First-principles data

crystal & space group & case & theory & remark & result & expt. \\
\hline
monoclinic Cu$_{6}$Sn$_{5}$ (102) surface & - & top layer Sn, then Cu$_{6}$Sn$_{3}$ & r²SCAN & - & surface energy per unit area 0.8 J/m2 & - \\
Ag3 Ba2 Cu1 Sb4 & P$\bar{4}$m2, No. 115 & - & r²SCAN+rVV10 & - & average Bader volume per Ba atom 27.4 Å3; average Bader volume per Cu atom 17.5 Å3; average Bader volume per Ag atom 22.2 Å3; average Bader volume per Sb atom 30.3 Å3 & - \\
Cr3 P1 & I$\bar{4}$, No. 82 & - & r²SCAN & - & plasma frequency ω$_{p}$ 0.61 eV; square root of the mean-square Fermi velocity 0.98 ×10⁵ m/s; product of resistivity and mean free path 135 ×10⁻¹⁶ Ω m²; minimum plasma energy ħω_p 0.56 eV; maximum plasma frequency 0.64 eV; figure of merit ρλ along the optimal transport axis 126 ×10⁻¹⁶ Ω m² & - \\
O6 Pt1 Sr2 Y1 & P2$_{1}$/c, No. 14 & - & r²SCAN & - & single-crystal elastic constant C11 218 GPa; single-crystal elastic constant C12 131 GPa; single-crystal elastic constant C13 105 GPa; single-crystal elastic constant C22 219 GPa; single-crystal elastic constant C23 88.6 GPa; single-crystal elastic constant C33 259 GPa & - \\
a-As$_{0.27}$S$_{0.73}$ & - & - & r²SCAN+rVV10 & a learned potential made the glass & phonon heat capacity C$_{v}$(500 K) in the harmonic approximation 0.547 J/(g K); phonon heat capacity C$_{v}$(600 K) in the harmonic approximation 0.554 J/(g K) & - \\
CuSbTe2 & Pnma & - & r²SCAN+rVV10 & - & single-crystal elastic constant C44 23.4 GPa; single-crystal elastic constant C55 20.0 GPa; single-crystal elastic constant C66 20.5 GPa & - \\
V7Si4Se18 & C2/m & - & r²SCAN+rVV10 & - & crystallographic density D$_{x}$ 4.91 g cm⁻³; atomization energy per atom 4.32 eV atom⁻¹ & - \\
interface of GaAsSb (Sb content 12.5%) with AlGaAs (Al content 37.5%) grown on Al$_{0.375}$Ga$_{0.625}$As(001) & - & - & HSE06 with spin–orbit coupling & - & ΔE$_{c}$ (second layer relative to the first layer) 0.325 eV; ΔE$_{v}$ (first layer relative to the second layer) 0.430 eV; computed E$_{g}$(first layer) 1.052 eV; computed E$_{g}$(second layer) 1.807 eV & - \\
a-Ge$_{0.21}$Sb$_{0.23}$Te$_{0.56}$ & - & - & r²SCAN with HSE06's shift & a learned potential made the glass; this method failed a lab check: Tauc gap, between like materials & computed band gap energy by the Tauc method 0.504 eV & - \\
O2 Ti1 & P6$_{3}$/mmc, No. 194 & at 6 GPa & LDA & - & computed direct band gap 3.522 eV & O2 Ti1 (anatase, I41/amd) at ambient pressure: smallest direct gap 3.5 eV \\
HfSe3 & Cmcm & (130) surface, ending in Se over Se (out of HfSe), Hf (out of HfSe), Se and Se, from the bulk band edges & HSE & - & surface ionization potential 5.4 eV & - \\
Al1 In1 Ti6 & P$\bar{6}$m2, No. 187 & - & r²SCAN & - & dip position in the reflection spectrum 720 nm; reflectance at the local minimum of the reflection spectrum 50 % & - \\
Ag3 As1 Se4 (100) surface & Pmn2$_{1}$, No. 31 & 11.9 Å film & r²SCAN & - & mean nearest-neighbor separation 2.460 Å; distance between the top and bottom atomic planes of the slab 11.54 Å; minimum nearest-neighbour distance 2.341 Å & - \\
Ir1 Ni1 Pt1 Rh1 & P4mm, No. 99 & - & HSE & - & computed electronic band gap 0.0 eV & - \\
Fe1 P4 Ru1 & P2/m, No. 10 & free holes & HSE06 with spin–orbit coupling & - & thermoelectric power at 300 K and a carrier density of 1e+18 cm⁻³ 477 μV/K; thermoelectric power at 300 K and a carrier density of 1e+19 cm⁻³ 287 μV/K; thermoelectric power at 300 K and a carrier density of 1e+20 cm⁻³ 134 μV/K; thermoelectric power at 300 K and a carrier density of 1e+21 cm⁻³ 55 μV/K & - \\
Ge7Si9 & Pm & electrons & HSE06 with spin–orbit coupling & - & thermoelectric power at 300 K and a carrier density of 1e+18 cm⁻³ -465 μV/K; thermoelectric power at 300 K and a carrier density of 1e+19 cm⁻³ -272 μV/K; thermoelectric power at 300 K and a carrier density of 1e+20 cm⁻³ -110 μV/K; thermoelectric power at 300 K and a carrier density of 1e+21 cm⁻³ -39 μV/K & - \\